Simulation summary

Crystal, Symmetry, System, Functional, Remark, Result
ScZrP2, #166, -, optB88-vdW, -, electronic density of states near the Fermi level (within about 0.2 eV) 0.403 states/eV per atom; avg. Fermi velocity vF 5.943 10⁵ m/s
Mg3Zr2, R-3m, -, DFT (r2SCAN), -, electronic density of states near the Fermi level (within about 0.2 eV) 0.653 states/eV per atom
LaZnSn2Si, I4mm, -, DFT (LDA), -, electronic density of states near the Fermi level (within about 0.2 eV) 0.380 states/eV per atom
silicon ditelluride, #140, -, DFT (LDA), doubtful, electronic density of states near the Fermi level (within about 0.2 eV) 0.383 states/eV per atom
SrLa2, #139, -, OFR2, -, electronic density of states near the Fermi level (within about 0.2 eV) 1.309 states/eV per atom; avg. Fermi velocity vF 2.715 10⁵ m/s
TiSnTaSe6, #156, -, r²SCAN+rVV10, -, electronic density of states near the Fermi level (within about 0.2 eV) 0.328 states/eV per atom
Ti6InSn, #200, -, v2-sregTM, -, electronic density of states near the Fermi level (within about 0.2 eV) 1.513 states/eV per atom
Zr6PdSb, #200, at the lattice parameters of Ti6PdSb, hybrid DFT (HSE06), doubtful, electronic density of states near the Fermi level (within about 0.2 eV) 0.440 states/eV per atom
LaRhSn3, I4mm, -, WC, -, electronic density of states near the Fermi level (within about 0.2 eV) 0.375 states/eV per atom
Ru3Ni2Al5, P4/mmm, -, hybrid DFT (HSE06), -, electronic density of states near the Fermi level (within about 0.2 eV) 0.320 states/eV per atom
Mo3Co3Pt2, Pmm2, -, DFT (PBEsol), -, electronic density of states near the Fermi level (within about 0.2 eV) 1.006 states/eV per atom; spin polarization ratio near the Fermi energy -32.57 %; maximum local spin moment 1.690 μB
Mo6RuAl, #200, -, vdW-DF-cx, "doubtful: the average over energy may be far from the value at the Fermi level itself, and can even change the other way", electronic density of states near the Fermi level (within about 0.2 eV) 1.266 states/eV per atom
LaRu2SiAs, #107, +0.5% isotropic strain within the (001) plane, DFT (PBEsol), -, "electronic density of states near the Fermi level (within about 0.2 eV) 0.442 states/eV per atom; total energy per atom referenced to zero strain 0.811 meV/atom; average in-plane normal stress (+ tensile, − compressive) 1.561 GPa"
Mg3Y, #221, -, rev-vdW-DF2, -, electronic density of states near the Fermi level (within about 0.2 eV) 0.912 states/eV per atom; avg. Fermi velocity vF 4.437 10⁵ m/s
MnMoAl, #129, -, PBEsol+SOC, -, electronic density of states near the Fermi level (within about 0.2 eV) 0.853 states/eV per atom
TiAl3-type Pd3In, I4/mmm, at 2.5 GPa, DFT (r2SCAN), -, electronic density of states near the Fermi level (within about 0.2 eV) 0.362 states/eV per atom; avg. Fermi velocity vF 7.262 10⁵ m/s